Simulation summary

| Compound | Space group | Theory | Result |
|---|---|---|---|
| beta-Cd2ClH3O3 | - | DFT-r2SCAN | energy above hull (E_hull) 0.0 meV/atom; E_coh 3.33 eV atom⁻¹; density 4.10 g/cc |
| monoclinic AsSbSnZn | Cc, No. 9 | r2SCAN+rVV10 | energy separation between the two highest valence bands 0.04 eV |